Computed values

1. kappa-Fe3AlC: SevenNet-l3i5 (machine-learned potential) unit cell volume (5 atoms) 52.93 Å³
2. lithium barium antimonide (LiBaSb) [P6_3/mmc, No. 194]: r2SCAN+rVV10 unit cell volume (Z = 2) 189.8 Å³
3. niobium carbide (NbC) [P-6m2, No. 187]: HSE06 unit cell volume 22.79 Å³, number of atoms in the cell 2
4. ZrSiGe2 [R3m, No. 160]: LDA unit cell volume (hexagonal axes, Z = 3) 282.8 Å³
5. Ba2GeO4 [Pnma, No. 62]: r2SCAN+rVV10 unit cell volume (28 atoms) 465.8 Å³, volume per atom 16.64 Å³
6. C13H10N4O5 [C2, No. 5]: rVV10 unit cell volume 614.7 Å³, number of atoms in the cell 64, volume per atom 9.604 Å³
7. zirconium beryllium silicide (Zr3BeSi3) [Imm2, No. 44]: r2SCAN unit cell volume (Z = 2) 229.3 Å³
8. antiperovskite La3SnC: r2SCAN+rVV10 unit cell volume 140.7 Å³, number of atoms in the cell 5, volume per atom 28.13 Å³